Computed values

formula  symmetry  theory  result
CaMgZn2Ga2  P-3m1, trigonal  r2SCAN  electrons per atom (filled shells, Zn 3d) 10; band centre from the Fermi level (filled shells, Zn 3d) -7.68 eV; electrons per atom (filled shells, Ga 4s) 1.6; band centre from the Fermi level (filled shells, Ga 4s) -6.54 eV; electrons per atom (filled shells, Ga 4p) 3.5; band centre from the Fermi level (filled shells, Ga 4p) -2.49 eV
LaAuOSe  Cmme, orthorhombic  r2SCAN  electrons per atom (filled shells, O 2p) 4.7; band centre from the valence band top (filled shells, O 2p) -3.65 eV; electrons per atom (filled shells, Se 4p) 4.6; band centre from the valence band top (filled shells, Se 4p) -3.15 eV
BiCr3(BO3)4  R32, rhombohedral  r2SCAN+U  electrons per atom (filled shells, B 2p) 1.0; band centre from the valence band top (filled shells, B 2p) -5.73 eV; electrons per atom (filled shells, O 2p) 5.0; band centre from the valence band top (filled shells, O 2p) -4.11 eV
bismuth indate (BiInO3)  C2/c, monoclinic  r2SCAN  electrons per atom (filled shells, In 5p) 0.7; band centre from the valence band top (filled shells, In 5p) -3.19 eV; electrons per atom (filled shells, O 2p) 5.0; band centre from the valence band top (filled shells, O 2p) -2.04 eV